Li3SbO4 in P2/c / r²SCAN+rVV10 / D_calc: 4.61 g/cm3 / energy relative to competing phases: -47 meV atom⁻¹ / cohesive energy: 4.45 eV/atom
Sr2ThS3 in P-3m1, wavelength: 633, thickness: 200 / DFT-PBEsol / lowest plasma energy E_p over electric-field directions: 0.85 eV / ratio of the second-largest to the largest principal plasma energy: 1 / 633 nm reflectivity: 14 % / plasmonic FOM (−Re ε/Im ε) at 633 nm: 0.00 / CIELAB lightness: 48 / colour coordinate a*: -10
cubic BaNbO3 / DFT-PBE / D_calc: 6.60 g/cm3 / energy relative to competing phases: -30 meV atom⁻¹ / cohesive energy: 6.49 eV/atom / density of states at the Fermi level: 0.26 per eV per atom
HfRuN in P3m1 / DFT (r2SCAN) / electronic density of states near the Fermi level (within about 0.2 eV): 0.666 states/eV per atom / mean Fermi speed: 3.705 10⁵ m/s / G_Hill: 60.56 GPa / Young's modulus (Voigt–Reuss–Hill average): 166.2 GPa / elastic stiffness coefficient c11: 303.1 GPa / elastic stiffness coefficient c12: 182.9 GPa
SrIrIn4 in Fmmm, without spin polarization / DFT (r2SCAN) / D_calc: 8.13 g/cm3 / cohesive energy: 3.43 eV/atom / density of states at the Fermi level: 0.388 per eV per atom
rock-salt CaS in Fm-3m, ε_[001] = +2.4%, uniaxial / PBE+D3(BJ) / directionally averaged hole effective mass (harmonic mean): 0.495 m_0 / total energy per atom referenced to zero strain: 5.021 meV atom⁻¹ / uniaxial stress (tension positive): 2.869 GPa
BaTa2O6 in C2/m / DFT (r2SCAN) / D_calc: 7.01 g/cm3 / energy relative to competing phases: 66 meV atom⁻¹ / cohesive energy: 7.11 eV/atom [experiment: BaTa2O6 (hexagonal, P6/mmm): density 7.65 g/cm³ (experimental density)]
LaHg4In4Pb8 in I4/m / DFT (r2SCAN) / D_calc: 10.41 g/cm3 / cohesive energy: 2.29 eV/atom / density of states at the Fermi level: 0.482 per eV per atom
PrPt5 in P6/mmm / DFT-PBE / bulk modulus: 182 GPa
RbBePO4 in Pna2_1 / DFT (r2SCAN) / optical dielectric constant calculated with r2SCAN: 2.44
AgAlGeSe4 in I-4 / r²SCAN+rVV10 / E_form: -0.50 eV/atom
LaMg2Ge2 in P-3m1 / DFT (r2SCAN) / electronic density of states near the Fermi level (within about 0.2 eV): 0.539 states/eV per atom / G_Hill: 29.01 GPa / Young's modulus (Voigt–Reuss–Hill average): 74.51 GPa / elastic stiffness coefficient c11: 95.36 GPa / elastic stiffness coefficient c12: 40.33 GPa / elastic stiffness coefficient c13: 39.59 GPa
BeCO3 in P-6 / hybrid DFT (HSE06) / computed lowest direct bandgap: 7.09 eV / D_calc: 1.31 g/cm3
elpasolite Cs2NaBiF6 in Fm-3m / hybrid DFT (HSE06) / ε(0): 10.1
CsAlH5As3O12 in Cc / DFT (r2SCAN) / net spin moment: 0.00 μ_B/atom
FeAsS in P2_1/c / DFT (r2SCAN) / E_form: -0.36 eV/atom